band alignment in G0W0 (on r2SCAN's bands) gives the ordered MgSiAs₁.₅P₀.₅(11-1) surface [C2, no. 5] an IP (G0W0, most stable surface) of 6.10 eV and an E_vac − E_CBM (G_0W_0) of 3.99 eV.